DFT results

MoSi (molybdenum silicide) (space group Cmcm) / DFT-r2SCAN / hull distance 100 meV per atom / cohesive energy 5.48 eV/atom / N(E_F) 0.41 per eV per atom / Sommerfeld constant without mass enhancement 1.94 mJ/(mol K²) / volumetric mass density 7.34 g/cm³
Ca-Co-Zn compound Ca2Co3Zn (space group R-3m), with the lattice vectors of Ca2Rh3Zn / PBEsol+DMFT / Sommerfeld coefficient γ 105.60 mJ/(mol K²)
Zr-Ir-Rh-Al compound Zr3Ir2RhAl3 (space group P-62m) / PBEsol+DMFT / Sommerfeld coefficient γ 10.719 mJ/(mol K²)
Zr-Nb-Pt compound Zr2NbPt9 (space group P4/mmm) / DFT-r2SCAN / hull distance 73 meV per atom / cohesive energy 6.66 eV/atom / N(E_F) 0.47 per eV per atom / Sommerfeld constant without mass enhancement 13.2 mJ/(mol K²) / volumetric mass density 17.48 g/cm³ / spin-orbit-corrected formation energy per atom -0.888 eV/atom
Ti3PdN (space group Imma) / DFT-r2SCAN / hull distance 0.0 meV per atom / cohesive energy 5.71 eV/atom / N(E_F) 0.58 per eV per atom / Sommerfeld constant without mass enhancement 6.90 mJ/(mol K²) / volumetric mass density 6.41 g/cm³
YCo2Ge2 (yttrium cobalt germanide) (space group P4/nmm) / DFT-r2SCAN / hull distance 73 meV per atom / cohesive energy 4.75 eV/atom / N(E_F) 0.60 per eV per atom / Sommerfeld constant without mass enhancement 7.10 mJ/(mol K²) / volumetric mass density 7.42 g/cm³
Mg2NiO3 (space group Immm) / r2SCAN+U / C_v(50 K) 4.8 J/(mol K) / C_v(100 K) 30.0 J/(mol K) / C_v(200 K) 84.6 J/(mol K) / C_v(298 K) 113.4 J/(mol K) / C_v(600 K) 139.2 J/(mol K) / C_v(1000 K) 145.8 J/(mol K)
Ca-Ga-Sn compound Ca3Ga2Sn2 (space group Immm) / DFT-r2SCAN / hull distance 10 meV per atom / cohesive energy 3.31 eV/atom / N(E_F) 0.25 per eV per atom / Sommerfeld constant without mass enhancement 4.20 mJ/(mol K²) / volumetric mass density 4.32 g/cm³ / spin-orbit-corrected formation energy per atom -0.677 eV/atom
Be24Mg6Se25S5 (space group P-4m2), element: Mg / r2SCAN+rVV10, harmonic / edge wavenumber ratio ν_high/ν_low for the first gap in the r2SCAN lattice vibration spectrum (1 in the absence of a gap) 1 / vibrational zero-point energy at the r²SCAN level 57.3 meV per atom / vibrational entropy S_vib at 298 K (r2SCAN) 1362 J/(mol K) / r2SCAN Mg-projected mean phonon frequency ⟨ω⟩ 277 cm⁻¹ / force constant averaged over Mg atoms (DFT, r2SCAN with dispersion) 130 N/m
MgRuIrO6 (space group P-31c) / DFT-r2SCAN / vibrational contribution to the entropy at 50 K 4.5 J/(mol K) / vibrational contribution to the entropy at 100 K 24.3 J/(mol K) / vibrational contribution to the entropy at 200 K 82.8 J/(mol K) / vibrational contribution to the entropy at 298 K 141.3 J/(mol K) / vibrational contribution to the entropy at 600 K 273.6 J/(mol K) / vibrational contribution to the entropy at 1000 K 382.5 J/(mol K)
CaTaIr (space group P4/nmm) / DFT-r2SCAN / hull distance 13 meV per atom / cohesive energy 6.22 eV/atom / N(E_F) 0.60 per eV per atom / Sommerfeld constant without mass enhancement 4.26 mJ/(mol K²) / volumetric mass density 9.75 g/cm³ / spin-orbit-corrected formation energy per atom -0.505 eV/atom
MgBe2As2 (magnesium beryllium arsenide) (space group P-3m1) / DFT-PBEsol / lowest optical phonon frequency at Γ (imaginary shown as negative) 96.80 cm⁻¹ / average linear thermal expansion coefficient at 300 K 12.28 ppm/K / α_⊥c(300 K) 10.72 ppm/K / linear thermal expansivity along c at 300 K 15.39 ppm/K / Grüneisen constant γ at 300 K 1.321 / heat capacity at constant pressure (300 K) 107.80 J/(mol K)
ScCo2Zn10 (space group Cmcm) / DFT-r2SCAN / hull distance 33 meV per atom / cohesive energy 2.31 eV/atom / N(E_F) 0.52 per eV per atom / Sommerfeld constant without mass enhancement 16.0 mJ/(mol K²) / volumetric mass density 7.40 g/cm³
Ru-Rh-Co compound RuRhCo (space group Pmm2) / PBEsol+DMFT / Sommerfeld coefficient γ 21.153 mJ/(mol K²)
Sc-Ta-Mo compound ScTaMo4 (space group F-43m) / PBEsol+DMFT / Sommerfeld coefficient γ 7.494 mJ/(mol K²)
Ba-Rh-In compound BaRh2In5 (space group Immm) / r2SCAN, harmonic / edge wavenumber ratio ν_high/ν_low for the first gap in the r2SCAN lattice vibration spectrum (1 in the absence of a gap) 1.23 / vibrational zero-point energy at the r²SCAN level 20.5 meV per atom / vibrational entropy S_vib at 298 K (r2SCAN) 350.4 J/(mol K)
Ba-Pd-Sn compound BaPd2Sn2 (space group P4/nmm) / DFT-r2SCAN / hull distance 0.0 meV per atom / cohesive energy 4.10 eV/atom / N(E_F) 0.52 per eV per atom / Sommerfeld constant without mass enhancement 6.10 mJ/(mol K²) / volumetric mass density 7.95 g/cm³ / spin-orbit-corrected formation energy per atom -0.745 eV/atom
Y6C2AsS3 (space group C2/m) / DFT-r2SCAN / hull distance 34 meV per atom / cohesive energy 6.01 eV/atom / N(E_F) 0.17 per eV per atom / Sommerfeld constant without mass enhancement 4.7 mJ/(mol K²) / volumetric mass density 4.94 g/cm³
Hf4NiGaN2 (hafnium nickel gallium nitride) (space group P-6m2) / PBEsol+DMFT / Sommerfeld coefficient γ 12.760 mJ/(mol K²)
Ir-Co compound Ir3Co, (100) film, slab thickness of about 8 Å / PBEsol+DMFT / Sommerfeld coefficient γ 32.172 mJ/(mol K²)
Ti-V-Mn compound TiVMn2 (space group P4/mmm) / DFT-r2SCAN / hull distance 6 meV per atom / cohesive energy 4.13 eV/atom / N(E_F) 0.65 per eV per atom / Sommerfeld constant without mass enhancement 6.12 mJ/(mol K²) / volumetric mass density 6.45 g/cm³
cobalt monoboride (CoB) (space group P63/mmc) / DFT-r2SCAN / lowest optical phonon frequency at Γ (imaginary shown as negative) 277.9 cm⁻¹ / average linear thermal expansion coefficient at 300 K 6.592 ppm/K / Grüneisen constant γ at 300 K 1.599 / heat capacity at constant pressure (300 K) 36.26 J/(mol K) / third-law entropy at 298.15 K 29.88 J/(mol K); vs experimental value: CoB (B27, Pnma): heat capacity 34.6 J/(mol K) (298 K), standard entropy 30.5 J/(mol K) (298 K)
Ni-Pd-Cu compound Ni2PdCu3 (space group R-3m) / DFT-r2SCAN / hull distance 79 meV per atom / cohesive energy 4.17 eV/atom / N(E_F) 0.69 per eV per atom / Sommerfeld constant without mass enhancement 9.72 mJ/(mol K²) / volumetric mass density 9.74 g/cm³
Ti-In compound Ti3In (space group I4/mmm) / DFT-r2SCAN / hull distance 0.0 meV per atom / cohesive energy 4.31 eV/atom / N(E_F) 0.62 per eV per atom / Sommerfeld constant without mass enhancement 5.84 mJ/(mol K²) / volumetric mass density 5.88 g/cm³
AlNiP (space group P63/mmc), on the lattice of MgNiP / PBEsol+DMFT / Sommerfeld coefficient γ 3.396 mJ/(mol K²)
Al2Ta6O11 (aluminum tantalum oxide) (space group P-3m1) / r2SCAN, harmonic, at constant volume / constant-volume heat capacity at 298 K (r2SCAN, harmonic approximation) 352 J/(mol K)
V-Fe-Pt compound VFe2Pt2 (space group C2/m), -2% uniaxial deformation along [010] / PBEsol+DMFT / Sommerfeld coefficient γ 53.05 mJ/(mol K²)
Hf4ZnInC2 (space group P-6m2) / DFT-r2SCAN / hull distance 59 meV per atom / cohesive energy 6.28 eV/atom / N(E_F) 0.41 per eV per atom / Sommerfeld constant without mass enhancement 7.68 mJ/(mol K²) / volumetric mass density 11.24 g/cm³ / spin-orbit-corrected formation energy per atom -0.712 eV/atom
CuAl2-type iron distannide (FeSn2), -1.6% (001) biaxial strain / PBEsol+DMFT / Sommerfeld coefficient γ 39.30 mJ/(mol K²)
Ta-Mo compound Ta3Mo5 (space group Im-3m) / DFT-PBEsol / lowest optical phonon frequency at Γ (imaginary shown as negative) 141.2 cm⁻¹ / average linear thermal expansion coefficient at 300 K 5.055 ppm/K / Grüneisen constant γ at 300 K 1.590 / heat capacity at constant pressure (300 K) 191.04 J/(mol K) / third-law entropy at 298.15 K 245.36 J/(mol K)
Ba2BiZrO6 (barium bismuth zirconium oxide) (space group P-1) / DFT-r2SCAN / hull distance 56 meV per atom / cohesive energy 5.65 eV/atom / N(E_F) 0.25 per eV per atom / Sommerfeld constant without mass enhancement 5.9 mJ/(mol K²) / volumetric mass density 7.08 g/cm³ / spin-orbit-corrected formation energy per atom -2.690 eV/atom
Cu2RhBr6 (copper rhodium bromide) (space group C2/m) / r2SCAN+U+rVV10 / hull distance 27 meV per atom / N(E_F) 0.51 per eV per atom / Sommerfeld constant without mass enhancement 10.71 mJ/(mol K²) / volumetric mass density 5.49 g/cm³